DFT results

## NbNiCuAl intermetallic (#187)
optB88-vdW results
unit cell volume: 112.3 Å³
number of formula units Z: 2

## rock-salt lead(II) selenide (#225)
PBEsol results
cell volume V (Z = 4): 226.9 Å³

## SrCaAuN (strontium calcium gold nitride) (#63)
PBEsol results
unit cell volume: 335.8 Å³
number of atoms in the cell: 16

## PdGeF₈ (#15)
PBE results
conventional cell volume: 549.2 Å³
number of atoms in the cell: 40

## BaSrScFeO6 (F-43m)
r2SCAN results
remark: not the ground state
volume of the unit cell: 493.3 Å³
number of atoms in the cell: 40

## Sc₅AlN₆ (scandium aluminum nitride) (#187)
WC results
unit-cell volume: 152.8 Å³
number of formula units Z: 1

## NbW₂Cu₂Al₄ intermetallic (#12)
PBEsol results
conventional cell volume: 261.2 Å³
number of formula units Z: 2

## Ta₃MoN₂ (tantalum molybdenum nitride) (#156)
MS1 results
conventional cell volume: 78.05 Å³
number of formula units Z: 1